DFT results

r2SCAN+rVV10 predicts that nadorite (PbSbO2Cl) has a net magnetic moment of 0.00 μB per formula unit.
r2SCAN gives Na2AuPb (F-43m) a net magnetic moment of 0.00 μB per formula unit.
r2SCAN predicts that Tl2Hf2O5 (P-1) has a net magnetic moment of 0.00 μB per formula unit.
PBE predicts that MnCoNi (P3m1) (remark: another spin order may be lower) has a net magnetic moment of 4.02 μB per formula unit.
r2SCAN+U predicts that Ti3GeO8 (P-4m2) has a net magnetic moment of 0.00 μB per formula unit.
revPBE gives NiFe (C2/m) a net magnetic moment of 3.26 μB per formula unit.
r2SCAN predicts that TiNbMoB6 (Cm) has a net magnetic moment of 0.00 μB per formula unit.
LDA gives Mn4Al4Si3Ge (I4mm) (remark: another spin order may be lower) a net magnetic moment of 7.02 μB per formula unit.
r2SCAN+rVV10 predicts that LiMgPdGa (F-43m) has a net magnetic moment of 0.00 μB per formula unit.
HSE06 gives RbFeZr2O6 (Amm2) (remark: not the ground state) a net magnetic moment of 5.0 μB per formula unit.
r2SCAN predicts that Na3Dy2(BO3)3 (Amm2) (remark: 4f moments left out) has a net magnetic moment of 0.00 μB per formula unit.
PBEsol gives Mn3Pt7 (C2/m) (remark: other calculations of this phase find no net moment) a net magnetic moment of 12.14 μB per formula unit.
revPBE gives Mn2IrPt (C2/m) (remark: not the ground state) a net magnetic moment of 3.15 μB per formula unit.
r2SCAN gives B2 CoAl (Pm-3m) a net magnetic moment of 0.00 μB per formula unit.
HSE06 gives Mn2CdHgS3Se (Pm) (remark: not the ground state) a net magnetic moment of 10.0 μB per formula unit.
r2SCAN predicts that Cs2TlSrBr5 (I4/mcm) has a net magnetic moment of 0.00 μB per formula unit.
r2SCAN predicts that TaV26N27 (P-6m2) has a net magnetic moment of 0.00 μB per formula unit.
PBEsol gives Ce2In (P6_3/mmc) a net magnetic moment of 2.37 μB per formula unit.
r2SCAN gives XA-type Fe2CoSi a net magnetic moment of 5.22 μB per formula unit.